| Compound | Symmetry | System | Theory | Remark | Result |
|---|---|---|---|---|---|
| Cd4HgSeTe4 | R3m, no. 160 | - | PET-OMat-S (machine-learned potential) | - | lowest zone-center optical phonon frequency (negative if imaginary) 18.87 cm-1 |
| Ba3ScSn2O9 | P-3m1 | - | r2SCAN | - | T_MFA 95 K; Curie–Weiss θ 95 K; magnon bandwidth 623 meV |
| InV2Cl6 | P-31m, no. 162 | - | HSE06 | - | calculated bandgap energy 0.00 eV |
| ilmenite-type magnesium metagermanate | R-3, no. 148 | Co(Mg), dopant: Co, 25% | r2SCAN | - | total magnetization of the cell 3 Bohr magnetons; largest atomic spin magnetic moment 2.611 Bohr magnetons |
| NaBa4Sb3O12 (100) surface | Im-3m, no. 229 | terminated by half a plane of Ba4O2, with O beneath, from the bulk band edges | HSE06 | - | VBM depth below vacuum 5.05 eV |
| GeS (germanium monosulfide) | P4/nmm, no. 129 | - | r2SCAN+rVV10 | - | effective mass of conduction electrons within the a–b plane 0.16 m_0; electron effective mass along c 0.70 m_0 |
| Ti3TaN4 | Pm-3m, no. 221 | - | r2SCAN | - | pressure dependence ∂ν_i/∂P of the highest-frequency vibration 3.8 cm-1/GPa; Grüneisen parameter γ_i of the highest-wavenumber mode 2.10; min. Grüneisen γ (modes ≥ 50 cm-1) 1.09; elastic bulk modulus 311 GPa |
| Sn in place of Ge or Si at the interface of Si0.5Ge0.5 on Si(001) | - | 1.69×10¹⁴ per cm² | HSE06 | the alloy is an ordered stand-in | energy of segregation from the silicon interior to the interface -0.04 eV; E_seg (relative to bulk Si0.5Ge0.5) -0.01 eV; partition energy ΔE_part (Si0.5Ge0.5 − Si) -0.03 eV; band offset shift (Si0.5Ge0.5 − Si) 0.00 eV |